Task: estimate the PBE+D3(BJ) result for ordered Sn0.75Ge0.25S2 (I-42m).
Answer: volume of the conventional unit cell 590.6 Å³ and number of atoms in the cell 24

Q: What does DFT-PBEsol give for NiCuSn2 (P21/m)?
A: The unit cell volume is 134.2 Å³ and the number of atoms in the cell is 8.

Q: What does DFT-r2SCAN give for RbGaF4 (Pmmn)?
A: The cell volume is 351.1 Å³ and the number of atoms in the cell is 24.

Task: estimate the DFT-PBE result for BaCdPbO4 (I4mm).
Answer: unit cell volume (14 atoms) 235.3 Å³

Task: estimate the DFT-r2SCAN result for vacancy-ordered double perovskite Cs2SnI6.
Answer: unit cell volume (36 atoms) 1662 Å³

Task: estimate the PET-OMat-S (machine-learned potential) result for Ir7Al3 (C2/m).
Answer: volume of the conventional unit cell (20 atoms) 284.8 Å³

Q: What does DFT-PBE give for CsGaTe2 (C2/c)?
A: The volume of the conventional unit cell (Z = 4) is 700.8 Å³.

Task: estimate the DFT-r2SCAN result for Nb2Mo2CN3 (Pm).
Answer: unit cell volume (Z = 1) 84.36 Å³ and volume per atom 10.55 Å³

Q: What does DFT-PBEsol give for La2SnSb2Te3 (P4/nmm)?
A: The unit cell volume is 482.7 Å³, the number of formula units Z is 2 and the volume per atom is 30.17 Å³.

Q: What does DFT-PBE give for La4Al3FeO12 (Im-3m)?
A: The cell volume V (Z = 2) is 443.9 Å³.

Q: What does DFT-HSE06 give for Na2MnBr2Cl2 (Pmm2)?
A: The cell volume (Z = 2) is 380.5 Å³.

Task: estimate the rev-vdW-DF2 result for ReWS2Se2 (P-6m2).
Answer: cell volume 113.8 Å³ and number of formula units Z 1